Calculated properties

HSEsol gives CsNa16Rb7Sb8Se32 in I-42m, tetragonal a net magnetic moment of 0.00 μB/formula unit.
r2SCAN gives Sc5Hf3 in Amm2 (remark: the magnetic order is undecided) a net magnetic moment of 1.34 μB/formula unit.
r²SCAN+rVV10 gives O7Si2V2 in P-1, triclinic a net magnetic moment of 0.00 μB/formula unit.
optB88-vdW gives I3InLi in R-3, rhombohedral a net magnetic moment of 0.00 μB/formula unit.
r2SCAN predicts that LiMnNb2O6 in R3, rhombohedral has a net magnetic moment of 4.0 μB/formula unit.
HSE06 predicts that O5TiTl2 in Pbam, orthorhombic has a net magnetic moment of 0.00 μB/formula unit.
rev-vdW-DF2 predicts that LiO6TiV2 in Cm, monoclinic (remark: another spin order may be lower) has a net magnetic moment of 3.0 μB/formula unit.
r2SCAN gives FeSiTi in P-62m, hexagonal a net magnetic moment of 0.00 μB/formula unit.
r²SCAN+rVV10 predicts that PbBi15Mg8Te32 in Cm has a net magnetic moment of 0.00 μB/formula unit.
r²SCAN+rVV10 gives CuAsSe2 in Pnma a net magnetic moment of 0.00 μB/formula unit.
LDA predicts that Pt3V in Pm-3m, cubic (remark: doubtful: the run may have ended in a false, metastable or unconverged electronic or spin state) has a net magnetic moment of 0.00 μB/formula unit.
r2SCAN predicts that As2CdRbTi in Pbcm, orthorhombic (remark: the magnetic order is undecided) has a net magnetic moment of 0.28 μB/formula unit.